First-principles data

## intermetallic Au$_{3}$In in Pm$\bar{3}$m
HISS results
average DOS within approximately ±0.2 eV of the Fermi level: 0.244 states/eV per atom
average v$_{F}$: 15.45 10⁵ m/s